Compound	Symmetry	System	Functional	Result
TaCoB2	Pnma	(210) surface	the study of adsorption in HSE06 (starting from r2SCAN's structures)	adsorption energy of H by HSE06 -0.87 eV; adsorption energy of N by HSE06 -1.25 eV; adsorption energy of H less that of N by HSE06 0.38 eV
Ba2ZnUO6	Fm-3m	(110) surface	the study of adsorption in HSE06 (starting from r2SCAN's structures)	adsorption energy of H by HSE06 -0.85 eV
TiNbV2O9Cl	P4/n	(001) surface, slab: large	the study of adsorption in HSE06 (starting from r2SCAN's structures)	adsorption energy of H by HSE06 -0.52 eV
NiPt5(131) surface	Cmmm	-	the study of adsorption in HSE06 (starting from r2SCAN's structures)	adsorption energy of H by HSE06 -0.61 eV; adsorption energy of CO by HSE06 -1.787 eV; adsorption energy of H less that of CO by HSE06 1.18 eV